lithium mercury oxide Li2Hg3O3 (Cm, monoclinic); r²SCAN; magnetic moment per formula unit: 0.00 μB
thallium gold sulfide TlAu3S2 (P-3m1, trigonal); GGA-PBEsol; magnetic moment per formula unit: 0.00 μB
cesium indium chromium chloride Cs2InCrCl6 (Fm-3m, cubic); LDA (remark: not the ground state); magnetic moment per formula unit: 3.0 μB
copper scandium oxide CuSc3O6 (R3, rhombohedral); r²SCAN (remark: the magnetic order is undecided); magnetic moment per formula unit: 2.0 μB
CsCl-type CoSi (Pm-3m); MS-B86bl; magnetic moment per formula unit: 0.91 μB
tantalum palladium silicide Ta4PdSi (P4/mcc, tetragonal); r²SCAN; magnetic moment per formula unit: 0.00 μB
K3AuCd2Sn2 (C2/m); r2SCAN+rVV10; magnetic moment per formula unit: 0.00 μB
Hf4Al2CN (P-3m1, trigonal); r²SCAN; magnetic moment per formula unit: 0.00 μB